{"formula": "Cd1 P1 Sb1", "sg": "C2", "case": "temperature: 600, bands: hse06, carriers: electrons, doping: 19", "xc": "perturbation theory (r2SCAN)", "ε_∞ (AMSET input)": 15.7}
{"formula": "Ra2 Sb4 Si1", "sg": "I-42d", "case": "temperature: 300, bands: hse06, carriers: electrons, doping: 19", "xc": "perturbation theory (r2SCAN)", "ε_∞ (AMSET input)": 12.1}
{"formula": "Ruddlesden–Popper Ba3Sn2O7", "xc": "perturbation theory (r2SCAN)", "ε_∞ (AMSET input)": 4.1}
{"formula": "In1 Li5 S4", "sg": "Pmmn", "xc": "perturbation theory (r2SCAN)", "ε_∞ (AMSET input)": 3.9}
{"formula": "barium tritelluride", "sg": "P-421m", "case": "temperature: 600, bands: hse06, carriers: holes, doping: 19", "xc": "perturbation theory (r2SCAN)", "ε_∞ (AMSET input)": 11.3}
{"formula": "Bi1 Li1 Te2", "sg": "R-3m", "case": "temperature: 300, bands: hse06, carriers: holes, doping: 19", "xc": "perturbation theory (r2SCAN)", "ε_∞ (AMSET input)": 14.1}
{"formula": "F5 Li1 Zn2", "sg": "Cmcm", "xc": "perturbation theory (r2SCAN)", "ε_∞ (AMSET input)": 2.2}
{"formula": "Na2AuSb", "sg": "Cmcm", "case": "temperature: 600, bands: hse06, carriers: holes, doping: 19", "xc": "perturbation theory (r2SCAN)", "ε_∞ (AMSET input)": 13.1}
{"formula": "Ge1 Si1 Te3", "sg": "C2", "case": "temperature: 600, bands: hse06, carriers: electrons, doping: 19", "xc": "perturbation theory (r2SCAN)", "ε_∞ (AMSET input)": 9.1}